r2SCAN+rVV10 run on W2Mo2Te5Se3 in Pm, monoclinic finished: unit cell volume = 287.5 Å³, number of atoms in the cell = 12, volume per atom = 23.96 Å³